DFT results

[r²SCAN] CrMg2Pt9 in P4/mmm: energy above hull = 0.0 meV/atom, cohesive energy = 5.37 eV/atom, states at Fermi level = 0.92 per eV per atom, unenhanced Sommerfeld coefficient = 25.9 mJ/(mol K²), density = 17.08 g/cm³, formation energy with spin-orbit coupling = -0.509 eV/atom